Q: What does r²SCAN+D3(BJ)-ATM give for KNa2ZnH5 (space group Immm) (-1.5% biaxial strain in the (001) plane) (remark: without LO-TO splitting)?
A: The highest zone-center phonon is 1392 cm⁻¹.

Task: estimate the DFT-r2SCAN result for K2B4O7 (space group P-1).
Answer: electron mass (at 8° from b) 0.60 m_e, electron mass (at 13° from a) 0.62 m_e and electron mass (at 12° from the normal to the ab plane) 0.71 m_e

Task: estimate the DFT-r2SCAN result for Ba2La(CO3)3F (space group P21/m) (at 300 K).
Answer: frequency below which heat is carried (50%) 50 cm-1

Task: estimate the DFT-r2SCAN result for ScZr3O (space group Pm-3m).
Answer: phonon energy below which half of the resistivity at 77 K lies 16 meV

Q: What does DFT-r2SCAN give for Ba3Ni2Sn7 (space group Cmmm)?
A: The width of hyperbolic range is 0.00 eV and the mean interband ε2 from 800 to 2500 nm is 32.

Q: What does r²SCAN+rVV10 give for Cmc21 BaMgF4(010) on I-42d MgSiAs2(101)?
A: The work of separation is 0.60 J/m², the shortest distance across is 1.96 Å and the interface dipole is -0.39 eV.

Task: estimate the DFT-PBEsol result for Co9B2Ge4 (space group I-42m) (+3% uniaxial strain along [001]).
Answer: volume 10.7 Å³ per atom

Task: estimate the r²SCAN+U result for Tl2Cu(SeO4)2·6H2O Tutton's salt.
Answer: electrons per atom (filled shells, Tl 6s) 2.0, band centre from the valence band top (filled shells, Tl 6s) -2.37 eV, electrons per atom (filled shells, Tl 6p) 0.5, band centre from the valence band top (filled shells, Tl 6p) -2.51 eV, electrons per atom (filled shells, Cu 3d) 9.2 and band centre from the valence band top (filled shells, Cu 3d) -3.12 eV

Task: estimate the DFT-r2SCAN result for the neutral V_Ga defect (site 4 of 7) in Ga7P6Sb (space group R3m) (42-atom cell).
Answer: largest spin moment on one atom 0.340 μB

Q: What does r²SCAN+U give for SrCoRuO5 (space group P21/c)?
A: The shear modulus is 50 GPa and the Young's modulus is 126 GPa.

Task: estimate the r²SCAN+rVV10 with HSE06 band edges result for the silicon diselenide (100) [Ibam]/GST(0001) [P-3m1] heterojunction.
Answer: valence offset (film less substrate) -1.56 eV and conduction offset (film less substrate) 0.76 eV

Task: estimate the DFT-r2SCAN result for Zn9GaAl2 (space group P4/mmm).
Answer: interband ε2 (3 eV) 12 and interband ε2 (5 eV) 1.5

Q: What does DFT-r2SCAN give for VP4 (space group C2/c)?
A: The hole mass (at 5° from c) is 0.50 m_e, the hole mass (at 5° from the normal to the bc plane) is 1.4 m_e and the hole mass (along b) is 2.1 m_e.

Task: estimate the r²SCAN+rVV10 shifted to the HSE06 gap result for Pb2Sb2S5 (space group Pnma).
Answer: refractive index at long wavelengths 3.49, electronic permittivity 12.2, refractive index at 589 nm 4.56, birefringence at long wavelengths 0.588, birefringence at 589 nm 1.470 and onset of direct absorption at 1 per μm 1.65 eV

Task: estimate the r²SCAN+rVV10 result for sodium(100) [Im-3m]/niobium monoboride (010) [Cmcm].
Answer: work of separation 1.21 J/m², shortest distance across 3.21 Å and contact potential -1.45 eV

Q: What does r²SCAN+rVV10 give for Ba2ThS6 (space group P42/nmc)?
A: The elastic constant (C11) is 106 GPa, the elastic constant (C12) is 43.6 GPa, the elastic constant (C13) is 24.6 GPa, the elastic constant (C33) is 82.8 GPa, the elastic constant (C44) is 1.5 GPa and the elastic constant (C66) is 32.9 GPa.

Task: estimate the LAK result for NiSnF6 (space group R-3) (-3% uniaxial strain along [0001], other dimensions held).
Answer: magnetic moment 0.25 μB per atom

Q: What does r²SCAN+rVV10 shifted to the HSE06 gap give for C3H12N12O3 (space group P-1)?
A: The refractive index at long wavelengths is 1.71, the electronic permittivity is 2.92, the refractive index at 589 nm is 1.74, the birefringence at long wavelengths is 0.248, the birefringence at 589 nm is 0.285 and the Abbe number is 27.

Task: estimate the DFT-r2SCAN result for the XPS Ba 3d signal of Ba3TiO5 (space group I4/mcm) (reference: barium, in space group 229).
Answer: binding energy from the valence band top 779.00 eV, binding energy shift -1.50 eV, initial state part of the shift -3.30 eV and screening part of the shift 1.80 eV

Q: What does GFN1-xTB (tight binding) give for In6P2As3Sb (space group P-4m2)?
A: The lowest optical phonon at the zone centre (negative if imaginary) is -26.73 cm⁻¹.

Q: What does DFT-r2SCAN give for Sr5Au2Bi (space group I4/mcm)?
A: The nearest neighbours (Au–Au) is 2.97 Å, the nearest neighbours (Sr–Au) is 3.29 Å and the nearest neighbours (Sr–Bi) is 3.61 Å.

Q: What does r²SCAN+rVV10 give for the Mössbauer hyperfine parameters of 99Ru in Ca2FeRuB2 (space group P-4m2)?
A: The isomer shift against Ru metal (Ru) is 0.07 mm/s, the quadrupole coupling (Ru) is 0.88 mm/s, the field gradient Vzz (Ru) is 11.4 ×10²¹ V/m² and the field gradient's asymmetry (Ru) is 0.00.

Q: What does r²SCAN with hybrid band edges give for a film of Si0.7Nd0.3O1.85 on 4H-SiC (remark: a learned potential made the glass; 4f levels left out)?
A: The hole barrier is 2.286 eV.

Q: What does r²SCAN shifted to the HSE06 gap give for Na3HfV2Se6 (space group C2/m)?
A: The refractive index at 589 nm (at 29° from a) is 2.42, the refractive index at 589 nm (nearly perpendicular to the ab plane) is 2.52 and the refractive index at 589 nm (at 30° from b) is 2.92.